Calculated properties

1. Y4In in C2/m: r2SCAN volume magnetization μ0M 0.084 T, spin polarisation P(EF) 47 %
2. Sr2NpS4 in Pbam: r2SCAN+rVV10 volume magnetization μ0M 0.19 T